Computed values

CsPt3Pb (space group Pmmn) was studied in r2SCAN meta-GGA, where its unit-cell volume equals 276.5 Å³ and its number of atoms in the cell equals 10. Within r2SCAN meta-GGA, Y3GaS2 (space group Immm) is found to have a unit cell volume (12 atoms) of 272.5 Å³ and a volume per atom of 22.71 Å³.